DFT results

ordered RuSe0.5S1.5 (space group P21) was studied in strained cells' stresses (r2SCAN+rVV10), where its longitudinal modulus M passed to AMSET equals 344 GPa.
rock-salt LaP (space group Fm-3m) (temperature: 900, bands: hse06, carriers: electrons, doping: 19) was studied in strained cells' stresses (r2SCAN), where its longitudinal modulus M passed to AMSET equals 140 GPa.
Within strained cells' stresses (r2SCAN), β-platinum dioxide (temperature: 600, bands: hse06, carriers: electrons, doping: 21) is found to have a longitudinal modulus M passed to AMSET of 369 GPa.
Within strained cells' stresses (r2SCAN+rVV10), CsGaSe3 (space group P21/c) is found to have a longitudinal modulus M passed to AMSET of 25 GPa.
Within strained cells' stresses (r2SCAN), ZnCu2GeSe2S2 (space group C2) is found to have a longitudinal modulus M passed to AMSET of 120 GPa.
Within strained cells' stresses (r2SCAN+rVV10), InGeTe3 (space group P-31m) is found to have a longitudinal modulus M passed to AMSET of 47 GPa.
Within strained cells' stresses (r2SCAN), ZnMg2BN3 (space group P63/mmc) is found to have a longitudinal modulus M passed to AMSET of 181 GPa.
Al2Fe3Si3 (space group P-1) was studied in strained cells' stresses (r2SCAN), where its longitudinal modulus M passed to AMSET equals 364 GPa.
chalcopyrite CdSiSb2 was studied in strained cells' stresses (r2SCAN+rVV10), where its longitudinal modulus M passed to AMSET equals 88 GPa.
La3BiS6 (space group R-3) was studied in strained cells' stresses (r2SCAN), where its longitudinal modulus M passed to AMSET equals 84 GPa.
SnGeTe2 (space group R3m) was studied in strained cells' stresses (r2SCAN+rVV10), where its longitudinal modulus M passed to AMSET equals 50 GPa.
AlHg2AgTe4 (space group I-42m) (temperature: 300, bands: hse06, carriers: electrons, doping: 19) was studied in strained cells' stresses (r2SCAN), where its longitudinal modulus M passed to AMSET equals 62 GPa.